Compound & Symmetry & Functional & Result \\
\hline
Al$_3$P$_2$Sb & Cm, #8 & r2SCAN+SOC & volume of the unit cell (24 atoms) 557.6 Å³ \\
wurtzite silver bromide & - & PBEsol & unit-cell volume 115.6 Å³; number of formula units Z 2 \\